- Tc₃Ge in R-3m, rhombohedral: r2SCAN mass per unit volume 10.51 g/cm3, E_coh 5.45 eV atom⁻¹, DOS at EF 0.91 per eV per atom
- Ca₂PI in R-3m, rhombohedral: HSE06@PBE theoretical lowest direct bandgap 2.775 eV
- NbTaVC₂ in R3m, rhombohedral: PBEsol bulk resistivity at room temperature 16 micro-ohm cm
- LaTi₂O₅F in P1, triclinic, window: 120 400: PBEsol wavenumber of the most intense Raman band in the 120–400 cm⁻¹ region 142 cm⁻¹, absolute Raman efficiency of the dominant line in the 120–400 cm⁻¹ window 1068.1 10⁻⁹ per cm and steradian, total Raman dS/dΩ (non-LO modes, 120–400 cm⁻¹) 3123.5 10⁻⁹ per cm and steradian, Raman area ratio A_peak/A_total (strongest peak within 120–400 cm⁻¹ over full spectrum) 25 %, maximum phonon frequency ω_max at the Gamma point (no NAC) 762 cm⁻¹
- RuP₂ in Immm, orthorhombic: vdW-DF D(E) averaged from about 0.4 eV below to about 0.4 eV above EF 0.318 states/eV per atom
- α-BaZn₂As₂: r2SCAN total magnetic moment per atom 0.0 μB/atom
- RbNiFeF₆ in Pmmm, orthorhombic: r²SCAN linear response, mean field mean-field Néel temperature T_N from linear-response theory 450 K
- PbHfO₃ in P4/mbm, tetragonal: a calculation of effective masses (r²SCAN on HSE06's structure, without spin-orbit coupling) smallest principal effective mass of holes 0.62 m0, highest hole effective mass in any crystal direction 1.44 m0, splitting between the top two valence bands at the VBM 0.63 eV, smallest vertical gap to the next band up among states near the conduction band edge 0.00 eV, minimum splitting between the top two valence bands near the VBM 0.56 eV
- CrTeBr in I41md: r²SCAN+rVV10 mass per unit volume 5.44 g/cm3, E_compound − E_competing phases 7 meV per atom, E_coh 3.31 eV atom⁻¹
- W₄AlC₅ in P6₃/mmc, hexagonal: PBE volume per atom 10 Å³ per atom
- Ca₅SiSb₂ in Pnma, orthorhombic: r²SCAN+rVV10 theoretical smallest direct gap 0.51 eV
- CdZrBr₆ in P-31c, trigonal: HSE06 theoretical smallest direct gap 3.60 eV